Simulation summary

In the lab, Ti3GeC2 (P63/mmc) shows a density of 5.6 g/cm³ (312 MAX phase).
Task: estimate the DFT (r2SCAN) result for Ti3GeC2 [P63/mmc].
Answer: ρ 5.42 g/cm^3, signed distance to the hull of all other phases (positive above) -9 meV/atom, cohesive energy 6.48 eV per atom and density of states at the Fermi level 0.33 per eV per atom

Task: estimate the hybrid DFT (HSE06) result for Ti5WMn4 [P4/mmm] (at 8 GPa).
Answer: density of electronic states g(E) within roughly 0.2 eV on either side of the Fermi level 0.635 states/eV per atom

Task: estimate the r2SCAN+rVV10 shifted to the HSE06 gap result for Na3Sm2SbTe6 [C2/m].
Answer: refractive index at 589 nm normal to the ab plane 3.23, n_b(589 nm) 3.83 and n (E ∥ a, λ = 589 nm) 3.87

Task: estimate the hybrid DFT (HSE06) result for the (1 0 0) face of ordered Sn0.5Ge0.5O2 [Pmmm] (7.6 Å thin film).
Answer: surface formation energy 1.9 J/m²

Q: What does DFT (r2SCAN) give for Pd5Bi [C2/m]?
A: The imaginary part of the dielectric constant due to interband transitions at 3 eV is 11 and the imaginary part of the dielectric constant due to interband transitions at 5 eV is 5.6.

Q: What does rev-vdW-DF2 give for a sheet of Sb2SeTe2 [C2/m] (2 layers) (remark: doubtful: the gap is so narrow that the bands may be inverted)?
A: The direction-averaged hole mass m_h (harmonic mean) is 0.219 mₑ.

Task: estimate the hybrid DFT (HSE06) result for the point defect Nb_Hf in ordered BaHf0.5Ti0.5O3 [P4mm].
Answer: (+/0) level relative to the valence band maximum 3.59 eV, (+/0) level's depth below the conduction band minimum 0.47 eV, (0/-) level relative to the valence band maximum 3.89 eV and (0/-) level's depth below the conduction band minimum 0.16 eV

Q: What does DFT (r2SCAN) give for Rh3Zn5 [Cmmm]?
A: The ρ × λ (worst axis) is 26.1 ×10⁻¹⁶ Ω m².

Q: What does DFT (r2SCAN) give for the (11-20) face of germanium dioxide [P-62c]?
A: The surface formation energy is 1.0 J/m².

Task: estimate the DFT (r2SCAN) result for CaYIr [C2/m].
Answer: ρ × λ (worst axis) 27.2 ×10⁻¹⁶ Ω m²

Q: What does DFT (r2SCAN) give for Y3ScO6 [R-3]?
A: The bulk modulus K is 156 GPa.

Task: estimate the DFT (r2SCAN) result for the (0 1 0) face of dicalcium hexaborate [P21/c] (O termination above Ca, O and BO, from the bulk band edges).
Answer: E_vac − E_CBM 0.5 eV